HfNb3Ru4 (space group Pmmm); r2SCAN meta-GGA; volume of the conventional unit cell 128.5 Å³; number of formula units Z 1
NiYSe (space group Amm2); rVV10; volume of the conventional unit cell 112.8 Å³; number of formula units Z 2
chalcopyrite AgInTe2; DFT (PBE); volume of the conventional unit cell (16 atoms) 575.3 Å³
CdGa4P4Se (space group R3m); r2SCAN meta-GGA; volume of the conventional unit cell (hexagonal axes) 649.4 Å³; number of formula units Z 3; volume per atom 21.65 Å³
C12H10As2Te2 (space group P1); rVV10 (remark: doubtful: it relaxed to a cell whose proportions differ from the given one's by over 8%); volume of the conventional unit cell (Z = 1) 349.3 Å³
Hg3(BF4)2S2 (space group I-4); HSE06+D3; volume of the conventional unit cell (Z = 2) 489.0 Å³
K5CuBi2 (space group R-3m); PET-OMat-S (machine-learned potential); volume of the conventional unit cell (hexagonal axes, 24 atoms) 935.6 Å³; volume per atom 38.98 Å³
MgBeSe2 (space group I-42d); r2SCAN meta-GGA; volume of the conventional unit cell 341.4 Å³; number of atoms in the cell 16
LiYS2 (space group P-3m1); HSE06 hybrid DFT; volume of the conventional unit cell 82.35 Å³; number of atoms in the cell 4; volume per atom 20.59 Å³
vacancy-ordered double perovskite Cs2PtI6; DFT (PBE); volume of the conventional unit cell (Z = 4) 1660 Å³; volume per atom 46.11 Å³
1T-PtTe2; revTPSS; volume of the conventional unit cell (Z = 1) 74.15 Å³; volume per atom 24.72 Å³
SrY2H8 (space group P4/mmm); SOGGA; volume of the conventional unit cell (Z = 1) 157.2 Å³
Ba2TaO4 (space group I4/mmm); DFT (PBEsol); volume of the conventional unit cell (14 atoms) 219.2 Å³
Ca2MgNAs (space group P4/mmm); DFT-LDA; volume of the conventional unit cell 91.81 Å³; number of atoms in the cell 5; volume per atom 18.36 Å³
PbCuF6 (space group P-1); r2SCAN meta-GGA; volume of the conventional unit cell (8 atoms) 110.2 Å³
TaNbSe5 (space group Pm); MACE-MPA-0 (machine-learned potential); volume of the conventional unit cell 197.8 Å³; number of atoms in the cell 7